Computed values

With r²SCAN+U, we obtain for Cs3VCl6·4H2O (Immm) a convex hull distance ΔE_hull of 0.0 meV per atom and a density ρ of 2.70 g/cm^3. As measured, it has a density of 2.74 g/cm³ (single crystal).